First-principles data

Zn$_4$MnSe$_4$Te in I$\bar{4}$, tetragonal by PBEsol+SOC (remark: another spin order may be lower) → total magnetic moment per formula unit 5.00 μB